First-principles data

Calculations on titanium zirconium molybdenum silicide (TiZrMoSi6) [P2] with r2SCAN+SOC yield a unit-cell volume of 131.2 Å³ and a number of atoms in the cell of 9.

With r²SCAN, we obtain for Co4Fe2PtNi3 intermetallic [P4mm] a volume of the unit cell (10 atoms) of 115.3 Å³ and a volume per atom of 11.53 Å³.

Calculations on cesium cobalt hydride (Cs2CoH4) [I4/mmm] with SevenNet-0 (machine-learned potential) yield a cell volume of 291.2 Å³ and a number of atoms in the cell of 14.

Calculations on OsPb intermetallic [P213] with GGA-PBEsol yield a unit cell volume (8 atoms) of 148.7 Å³.

With SevenNet-l3i5 (machine-learned potential), we obtain for calcium cadmium oxide (Ca3CdO4) [P4/mmm] a unit cell volume of 112.2 Å³, a number of formula units Z of 1 and a volume per atom of 14.02 Å³.

Calculations on MgB2C2 [Cmce] with r2SCAN+rVV10 yield a unit cell volume of 756.8 Å³, a number of formula units Z of 16 and a volume per atom of 9.460 Å³.

Calculations on Zn3AgKSO3 [Cm] with GGA-PBEsol yield a unit cell volume of 284.5 Å³, a number of formula units Z of 2 and a volume per atom of 15.81 Å³.

Calculations on cesium cadmium tin bromide (Cs2CdSnBr6) [Fm-3m] with HSE yield a volume of the unit cell of 1493 Å³ and a number of atoms in the cell of 40.

With PET-OMat-S (machine-learned potential), we obtain for Ca4Ir2TiPtN4 [Fmmm] a unit-cell volume of 795.3 Å³, a number of atoms in the cell of 48 and a volume per atom of 16.57 Å³.

Calculations on titanium rhodium phosphide (TiRhP) [P-62m] with r²SCAN yield a conventional cell volume of 123.7 Å³ and a number of formula units Z of 3.

With r²SCAN, we obtain for NbMoN2 [P-3m1] a volume of the unit cell (Z = 1) of 41.59 Å³.

Calculations on Sc2SiGeO7 [Cm] with rigid-ion Morse (force field) yield a volume of the unit cell (22 atoms) of 266.9 Å³ and a volume per atom of 12.13 Å³.

Calculations on Ru3AlCo3 intermetallic [R3m] with SevenNet-0 (machine-learned potential) (remark: not the ground state) yield a cell volume V (hexagonal axes) of 265.2 Å³, a number of formula units Z of 3 and a volume per atom of 12.63 Å³.

With r2SCAN+U, we obtain for barium cadmium plutonium oxide (Ba3CdPu2O9) [P321] a cell volume V (15 atoms) of 243.8 Å³ and a volume per atom of 16.25 Å³.

Calculations on ScPdAu intermetallic [I4mm] with GGA-PBEsol yield a conventional cell volume of 102.7 Å³ and a number of formula units Z of 2.

With HSE, we obtain for SnInIBr2 [C2/m] a unit cell volume of 813.1 Å³ and a number of atoms in the cell of 20.

With GGA-PBE, we obtain for A7 Sb a volume of the conventional unit cell (hexagonal axes, 6 atoms) of 190.6 Å³.

With MACE-MPA-0 (machine-learned potential), we obtain for TaRhRu2 intermetallic [I-4m2] a unit-cell volume of 119.0 Å³ and a number of formula units Z of 2.

Calculations on NaAg4Sb2 [R-3m] with GGA-PBE yield a cell volume V (hexagonal axes) of 490.3 Å³ and a number of formula units Z of 3.

Calculations on Al2S2Te [I41md] with HSE yield a unit-cell volume (20 atoms) of 515.7 Å³.

With SCAN, we obtain for YScAg4 [Cmmm] a unit cell volume of 235.4 Å³ and a number of atoms in the cell of 12.

Calculations on BaSiSe3 [C2/m] with GGA-PBEsol yield a volume of the conventional unit cell of 553.9 Å³ and a number of formula units Z of 4.

Calculations on CsRbSeO4 [Cmcm] with r²SCAN yield a unit cell volume (Z = 4) of 606.5 Å³.

With PET-MAD-S 1.6 (machine-learned potential), we obtain for indium gallium aluminum nitride (InGaAlN3) [P3m1] a volume of the conventional unit cell of 148.8 Å³ and a number of formula units Z of 2.